| compound | symmetry | system | functional | remark | result |
|---|---|---|---|---|---|
| B4 OZn | - | Ag–Ga complex (Ag_Zn–Ga_Zn) | HSE | - | donor level (+1/0) above Ev 0.77 eV; donor ionization energy (+1/0) 1.76 eV |
| MAX-phase CGaMo2 | - | under uniaxial strain of +1% in the [1-100] direction | PET-OMat-S (machine-learned potential) | - | average volume per atom 14 Å3/atom |
| R-3c TeO3(01-12) on R-3c Al2O3(01-12) | - | - | r2SCAN+rVV10 | - | work of separation 2.05 J m⁻²; shortest interatomic distance across the interface 1.71 Å; interfacial dipole shift 3.00 eV |
| V2CoIrNi2Si6 | Pm | 1 + 1 superlattice | HSE | - | average distance between Co and its 8 nearest neighbours 2.323 Å; average distance between Ir and its 8 nearest neighbours 2.424 Å |
| BaBr4LiTl | P2_1/m | - | r2SCAN+rVV10 | - | EFG tensor eigenvalue Vzz for Li -0.039 ×10²¹ V/m²; asymmetry parameter of the electric field gradient at Li 0.58; unsigned quadrupole coupling constant (QCC) of Li 0.038 MHz; highest pure quadrupole resonance frequency of lithium 0.020 MHz; EFG tensor eigenvalue Vzz for Tl -4.89 ×10²¹ V/m²; asymmetry parameter of the electric field gradient at Tl 0.91 |
| La2NSbSr | P4/mmm | - | r2SCAN+rVV10 | - | worst-axis resistivity scaling figure of merit ρ0 × λ 14.8 ×10⁻¹⁶ Ω m² |
| F6LiRe | R-3 | - | r²SCAN | - | Curie temperature (Tc) 6.4 K; mean-field ordering temperature 9.4 K; Curie-Weiss temperature θCW 9.4 K; spin-wave bandwidth 5.5 meV; spin-wave stiffness coefficient 7.8 meV Å²; exchange stiffness A 0.06 pJ/m |
| Nb2Ti4Ta3 | P-3m1 | - | r²SCAN | doubtful: it includes the strain energy of another functional's geometry | enthalpy of formation 0.1 eV per atom |
| 1T-SiTe2 | P-3m1 | under uniaxial strain of +2% in the [11-20] direction | optB88-vdW | - | lowest Γ-point phonon frequency excluding acoustic modes (imaginary reported as negative) 81.50 cm^-1 |
| Fe59Co21P20 metallic glass | - | - | r²SCAN | a learned potential made the glass; this method failed its lab check | phonon contribution to the thermal conductivity at 300 K 0.87 W/m·K |
| SSeTi | P2_1/m | (001) face | r2SCAN+rVV10 | - | workfunction 5.7 eV |
| Cu2HgS2Se2Si | Fmm2 | electrons | HSE06+SOC | - | maximum PF/τ at 300 K with a Seebeck coefficient of at least 100 μV/K in magnitude 1.7 ×10¹⁰ W/(m K² s); maximum PF/τ at 600 K with a Seebeck coefficient of at least 100 μV/K in magnitude 6.0 ×10¹⁰ W/(m K² s); maximum PF/τ at 900 K with a Seebeck coefficient of at least 100 μV/K in magnitude 25 ×10¹⁰ W/(m K² s) |
| B4Dy2O9 | P-1 | - | r²SCAN | - | bulk modulus divided by modulus of rigidity 1.81; longitudinal sound velocity 6.85 km s⁻¹; vt 3.87 km s⁻¹; average speed of sound 4.30 km s⁻¹; θ_Debye 613 K; glass limit of κ_lat 1.9 W/m·K |
| rock-salt MgO | - | substitutional B on the Mg site (B_Mg) | HSE | - | zero-phonon line (ZPL) for hole capture at q = 0 5.66 eV; lattice reorganization energy λ (h⁺ capture, initial q = 0) 1.97 eV; luminescence band maximum for radiative capture of a hole by the defect with charge 0 3.69 eV; full width at half maximum of the emission band at 300 K for hole capture at charge 0 1.00 eV |
| Ba2HoO6Re | Fm-3m | - | r²SCAN | - | bulk modulus divided by modulus of rigidity 2.26; longitudinal sound velocity 5.54 km s⁻¹; vt 2.92 km s⁻¹; average speed of sound 3.27 km s⁻¹; θ_Debye 398 K; glass limit of κ_lat 1.1 W/m·K |
| wurtzite BeO | P6_3mc | substitutional vanadium on the Be site | r2SCAN with HSE06 band edges | - | zero-phonon line (ZPL) for hole capture at q = 0 5.39 eV; lattice reorganization energy λ (h⁺ capture, initial q = 0) 1.22 eV; mean phonon energy ħω for hole capture at q = 0 101 meV; lower limit of the Huang-Rhys parameter for hole capture at q = 0 12.0; classical barrier ΔEb for non-radiative hole capture in the 0 charge state 3.56 eV; luminescence band maximum for radiative capture of a hole by the defect with charge 0 4.17 eV |
| Ag2Zn2Al | C2/c | - | r²SCAN | - | Drude plasma energy ħΩ_p 7.70 eV; root-mean-square Fermi velocity 12.9 ×10⁵ m/s; ρ·λ 11.1 ×10⁻¹⁶ Ω m²; ħω_p,min 7.53 eV; highest plasma frequency ωp in any direction 7.91 eV; ρ0λ along the best axis 10.5 ×10⁻¹⁶ Ω m² |
| C2InNb4Sb | P-6m2 | - | r²SCAN | - | shear modulus μ 97.5 GPa; modulus of elasticity in tension 246 GPa; transverse contraction ratio 0.26; mass density 8.26 g/cm3; B 171 GPa; universal anisotropy factor AU 0.11 |
| BiIn8Sc7Se16 | C2/m | - | HSEsol | without spin-orbit coupling | calculated E_gap 0.2 eV |
| ZnSnSb2(110)/AgI(110) heterojunction | - | - | HSE | not checked against measurements | valence band offset of ZnSnSb2 with respect to AgI 1.15 eV; conduction band offset of ZnSnSb2 with respect to AgI -0.76 eV |
| Ba2K3O6Ru | C2/m | - | r²SCAN | - | E above hull 36 meV atom⁻¹; energy of cohesion 4.41 eV per atom; mass density 4.62 g/cm3 |
| Cd2SeTe3Zn2 | R3m | - | Stillinger-Weber (force field) | - | incompressibility 50 GPa |
| As4BeSn2Zn | I-42m | - | r2SCAN+SOC | The undoped crystal's own electrons and holes change the coefficient by 10 μV/K or more up to 10¹⁸ per cm³ at 600 K and up to 10¹⁹ at 900 K, and the second set's often at heavier doping and lower temperature too. Those values, of which some even have their sign reversed, hang on the gap, and on giving electrons and holes the same relaxation time. r2SCAN usually makes a gap too narrow. HSE06 gives these bands a gap of 0.73 eV | thermopower S (undoped, a direction, 300 K) -196 μV K⁻¹; thermopower S (undoped, a direction, 600 K) -196 μV K⁻¹; thermopower S (undoped, a direction, 900 K) -161 μV K⁻¹; thermoelectric power of the undoped crystal parallel to the c axis at 300 K -375 μV K⁻¹; thermoelectric power of the undoped crystal parallel to the c axis at 600 K -219 μV K⁻¹; thermoelectric power of the undoped crystal parallel to the c axis at 900 K -150 μV K⁻¹ |
| Cu6GeSe8Ti | I-4m2 | substitutional Te on the Se site (Te_Se) (next to 3 Cu and 1 Ti), 1 out of 16 | r2SCAN+SOC | doubtful: it includes the strain energy of another functional's geometry | substitution energy 0.7 eV |